DFT results

With r2SCAN, we obtain for Au<sub>9</sub>Pt<sub>3</sub>La (C2/m) a real part of the relative permittivity at 633 nm of -2.2 and an imaginary permittivity ε″ at 633 nm of 22.